DFT results

DFT-PBEsol run on rutile FeF2 (P42/mnm) finished: volume of the unit cell (6 atoms) = 69.00 Å³
DFT-r2SCAN run on Sn2SrBr5Cl (#8) finished: volume of the unit cell = 616.5 Å³, number of atoms in the cell = 18
DFT-r2SCAN run on AcInTe2 (#225) finished: volume of the unit cell (Z = 4) = 532.2 Å³
WC run on CsCl-type TlCl finished: volume of the unit cell (Z = 1) = 52.56 Å³
DFT-r2SCAN run on Pd5V2 (#15) finished: volume of the unit cell = 408.9 Å³, number of formula units Z = 4, volume per atom = 14.60 Å³
DFT-PBEsol run on AlGa2P2Sb (#119) finished: volume of the unit cell = 273.5 Å³, number of atoms in the cell = 12
DFT-PBEsol run on CdCa3S4 (#47) finished: volume of the unit cell = 174.2 Å³, number of formula units Z = 1, volume per atom = 21.78 Å³
DFT-PBE run on Cu4SSeTe2 (#156) finished: volume of the unit cell = 176.8 Å³, number of formula units Z = 1
LAK run on CsSCN (#62) finished: volume of the unit cell = 418.2 Å³, number of atoms in the cell = 16, volume per atom = 26.14 Å³
r2SCAN+rVV10 run on AuHI (#69) finished: volume of the unit cell (24 atoms) = 555.8 Å³
DFT-r2SCAN run on γ-AgMgSb finished: volume of the unit cell (Z = 4) = 294.6 Å³
DFT-r2SCAN run on PdNiGeSi (Pm) finished: volume of the unit cell (16 atoms) = 224.8 Å³